Simulation summary

Calculations on YWO<sub>4</sub> (C2) with HSE06 yield a calculated least direct gap of 0.71 eV.

Calculations on C<sub>4</sub>H<sub>8</sub>Br<sub>4</sub>Si (P-42<sub>1</sub>c) with r²SCAN+rVV10 yield a calculated least direct gap of 4.55 eV.

With HSE06, we obtain for C<sub>16</sub>H<sub>15</sub>N<sub>3</sub>O<sub>2</sub>S (P-1) a calculated least direct gap of 2.87 eV and a calculated band gap with spin-orbit coupling of 2.87 eV.

Calculations on RbMgScF<sub>6</sub> (Imma) with HSE06 yield a calculated least direct gap of 8.45 eV and a calculated band gap with spin-orbit coupling of 8.30 eV.

With HSE06, we obtain for V<sub>3</sub>OF<sub>11</sub> (P1) a calculated least direct gap of 3.52 eV.

With HSE06, we obtain for CaAu<sub>2</sub>SnS<sub>4</sub> (I222) a calculated least direct gap of 2.44 eV, a calculated band gap with spin-orbit coupling of 1.82 eV and a calculated least direct gap with spin-orbit coupling of 2.36 eV.

Calculations on KPbRhBr<sub>6</sub> (P-31c) with r²SCAN+rVV10 yield a calculated least direct gap of 1.68 eV and a calculated band gap with spin-orbit coupling of 1.59 eV.

With r2SCAN, we obtain for GaAsO<sub>3</sub> (Pcca) a calculated least direct gap of 2.37 eV.